DFT results

[DFT-r2SCAN] monoclinic Na2S4O6·2H2O [#5]: formation energy per atom = -1.3 eV per atom [measured: Na2S4O6(H2O)2 (phase not stated): formation enthalpy = -1.325 eV/atom (298 K)]
[r2SCAN+U shifted to the HSE06 gap] monoclinic Fe1 O12 P4 [#4]: n(0) = 1.92, electronic part of the relative permittivity (ε_el) = 3.67, RI at 589 nm = 1.39, long-wavelength Δn = 0.658, birefringence at a wavelength of 589 nm = 0.819, optical absorption edge at 1 μm⁻¹ (direct transitions only) = 1.42 eV